Calculated properties

## Y2NbIr3 (P63/mmc)
r2SCAN meta-GGA results
computed band gap: 0.00 eV

## Zr3NiIr2Al3 (P-62m)
r2SCAN meta-GGA results
remark: metallic, and in good metals electrons carry most of the heat
bulk over shear modulus: 2.42
longitudinal sound speed: 5.44 km/s
transverse sound speed: 2.81 km/s
mean sound speed: 3.14 km/s
Debye temperature: 365 K
minimum lattice thermal conductivity: 0.94 W/(m K)

## Ba2CaS2I2 (I4/mmm)
r2SCAN+rVV10 shifted to the HSE06 gap results
refractive index at 589 nm (across c): 2.14
refractive index at 589 nm (along c): 2.15

## Cs3V2Br9 (P63/mmc)
HSE06 hybrid DFT results
sizes of the largest moments within atomic spheres (V): 1.81 μB

## YMgPd4Ga2 (P4/mmm)
r2SCAN meta-GGA results
states at the Fermi level per eV per atom of its element (Y 4d): 0.55
states at the Fermi level per eV per atom of its element (Pd 4d): 0.27
states at the Fermi level per eV per atom of its element (Ga 4s): 0.075
states at the Fermi level per eV per atom of its element (Ga 4p): 0.65

## Cd4Zn3SeTe6 (R3m), P on the Te site (site 3 of 6), 1 out of 18
HSE06 hybrid DFT results
remark: doubtful: it includes the strain energy of another functional's geometry
substitution energy: 1.76 eV

## 2H-YCuO2 (P63/mmc), interstitial H atom
HSE06 hybrid DFT results
transition level above valence band (+1/0): 1.71 eV
transition level below conduction band (+1/0): 2.24 eV
transition level above valence band (0/-1): 2.02 eV
transition level below conduction band (0/-1): 1.93 eV

## TaNbCTe2 (P3m1)
r2SCAN+rVV10 results
shear modulus: 47.0 GPa
Young's modulus: 113 GPa
Poisson ratio: 0.20
density: 9.08 g/cm³
hydrostatic bulk modulus: 52.1 GPa
universal anisotropy index: 2.7

## NiAu4Ag (P4/mmm)
DFT-LDA results
density of states within about 0.2 eV of the Fermi level: 0.418 states/eV per atom

## VReNbS6 (Cm)
DFT-LDA results
density of states within about 0.2 eV of the Fermi level: 0.440 states/eV per atom

## Mg8SiGe3O16 (Pm)
SevenNet-0 (machine-learned potential) results
formation energy: -2.48 eV per atom

## Cs2S3 (Cmc21), at 300 K
r2SCAN+rVV10 results
lattice thermal conductivity within one 100 nm grain (a): 0.57 W/(m K)
lattice thermal conductivity within one 100 nm grain (b): 0.67 W/(m K)
lattice thermal conductivity within one 100 nm grain (c): 0.45 W/(m K)

## MgFeGe (Pnma)
r2SCAN meta-GGA results
volume: 16.3 Å³ per atom

## MgSb (Pbca)
r2SCAN+rVV10 results
electron effective mass: 0.37 electron masses

## SrAg2Si2 (I4/mmm)
r2SCAN meta-GGA results
field gradient Vzz (Sr): 2.08 ×10²¹ V/m²
field gradient's asymmetry (Sr): 0.00
quadrupole coupling size (Sr): 15.4 MHz
highest NQR line (Sr): 2.56 MHz
field gradient Vzz (Ag): -1.26 ×10²¹ V/m²
field gradient's asymmetry (Ag): 0.00

## CsK3Cl4 (Cmmm), +3% biaxial strain in the (010) plane
HSE06 hybrid DFT results
lowest optical phonon at the zone centre (negative if imaginary): 45.20 cm⁻¹